Computed values

| formula | symmetry | case | experiment | theory | remark | result |
|---|---|---|---|---|---|---|
| Pr2Cu2O5 | Pbam | - | - | r2SCAN+U | - | EFG Vzz (Cu) -8.07 ×10²¹ V/m²; EFG asymmetry (Cu) 0.09; magnitude of the Cu quadrupole coupling constant 42.9 MHz; highest pure quadrupole resonance frequency of copper 21.5 MHz |
| 2H-SrNiO3 | - | strontium 3d5/2 core state | - | HSE06 | - | core-level-to-VBM binding energy difference 129.74 eV |
| FeCo5Ga4 | P4/mmm | - | - | r2SCAN | - | logarithmic volume derivative of the magnetic moment 1.08; bulk modulus (K) 185 GPa |
| Sc2PuCl6 | C2/m | - | - | r2SCAN+rVV10 shifted to the HSE06 gap | - | calculated absorption edge offset above Eg 0.06 eV; photon energy hν at the 10 per micron onset of direct absorption 1.50 eV; α_direct at λ = 589 nm 24 per μm; η_max of an ideal 0.5 μm thick solar cell (direct transitions only) 19.6 % |
| InGa2AlAs4 | P-42m | - | - | DD-r2SCANH | - | calculated band gap 1.37 eV |
| SiC2N4 | Pn-3m | under 1 GPa pressure | - | HSE06 | - | volume per atom 20.7 Å³ per atom |
| amorphous HfSiO4 | - | Ti on Hf's site, mean over sites | - | HSE06 | this method missed its lab check; a learned potential made the glass; only 3 of 6 sites gave a value; often inside a band | vertical CTL (-1 → -2) vs. VBM 6.51 eV; unrelaxed charge transition level, energy below E_CBM, -1 → -2 in the -1 geometry -0.56 eV |
| CaCdAg4S4 | C2/m | - | - | PBEsol | - | frequency of the lowest Γ-point optical mode (negative values denote imaginary frequencies) 31.24 cm⁻¹ |
| Co5Si3 | Cmmm | at the lattice parameters of Co5Ge3 | - | LDA | - | density of states N(E) averaged over approximately EF ± 0.2 eV 0.695 states/eV per atom; largest on-site spin moment 0.000 μB |
| Nb2PtLi3 | Pmm2 | - | - | PET-OMat-S (machine-learned potential) | doubtful: it relaxed to a cell whose proportions differ from the given one's by over 8%; without LO-TO splitting | ω_max(Γ) 454 cm⁻¹ |
| Tl3Nd2AcTe6 | C2/m | - | - | r2SCAN+rVV10 | - | electron occupation of the 6s subshell per thallium atom 1.9; Tl 6s-band center vs. VBM (occupied states) -5.07 eV; electron occupation of the 6p subshell per thallium atom 1.0; electron occupation of the 5d subshell per neodymium atom 1.9; electron occupation of the 6d subshell per actinium atom 1.9; electron occupation of the 5f subshell per actinium atom 0.4 |
| PbCdSn2Se4 | C2/m | - | - | PBEsol | - | B0 57 GPa |
| LaAgAuGe2 | I-4m2 | - | - | r2SCAN | - | intensity reflection coefficient at 450 nm 49 %; intensity reflection coefficient at 550 nm 51 %; intensity reflection coefficient at 633 nm 47 %; intensity reflection coefficient at 650 nm 46 % |
| C11H17NO9Zn | P1 | - | - | r2SCAN+rVV10 shifted to the HSE06 gap | - | long-wavelength refractive index 1.65; electronic dielectric constant 2.74; optical constant n at 589 nm 1.69; optical birefringence (λ → ∞) 0.220; optical birefringence at 589 nm 0.254; Abbe no. 26 |
| In3GaAl4N8 | P3m1 | O substituting for N (site 2 of 8), 1 in 32 | - | r2SCAN+rVV10 | - | calculated max. energy gap near EF 0.707 eV; calculated HOMO-LUMO energy gap ΔEHL 0.000 eV |
| NbMnTe4 | P2/m | - | - | vdW-DF-cx | - | magnetic moment per atom 0.63 μB per atom |
| Chinese blue (BaCuSi4O10) | - | - | refractive index 1.633 (effenbergerite, at 589 nm, in the basal plane), refractive index 1.593 (effenbergerite, at 589 nm, along c) | r2SCAN shifted to the HSE06 gap | - | ordinary-ray index of refraction at a wavelength of 589 nm 1.58; refractive index along the c axis at 589 nm 1.56 |
| Ba2P6O17 | P2_1 | - | - | r2SCAN | - | convex hull distance ΔE_hull 0.0 meV per atom; E_coh per atom 5.48 eV atom⁻¹; calculated density 3.41 g cm⁻³ |
| a-In-Sn-W-Zn-O (cation ratio In:Sn:W:Zn = 48:20:20:12) | - | - | - | r2SCAN | a learned potential made the glass | dielectric constant κ (static) 15.713 |
| Zr3NiPtAuAl3 | P-6 | - | - | r2SCAN | - | density of electronic states at εF 0.43 per eV per atom |
| C12H12N2Te2 | P-1 | under 1.5 GPa pressure | - | HSE06+D3 | - | longest Te bond length in the first coordination shell 2.108 angstrom; volume change -10.66 % |
| Hf3IrAl3Si2 | P-62m | - | - | r2SCAN | - | magnitude of the Al quadrupole coupling constant 7.40 MHz; highest pure quadrupole resonance frequency of aluminum 2.06 MHz; EFG Vzz (Si) -2.07 ×10²¹ V/m²; EFG asymmetry (Si) 0.00 |
| Ni3Sb | Pm-3m | - | - | r2SCAN | the magnetic order is undecided | magnetic moment per atom 0.10 μB per atom |
| HfInPo | P4/nmm | - | - | r2SCAN+rVV10 | - | E_f -0.21 eV atom⁻¹ |